Computed values

crystal	space group	theory	average interband ε₂ between 800 and 2500 nm
ZrTi2CuN	P4/mmm	r²SCAN	27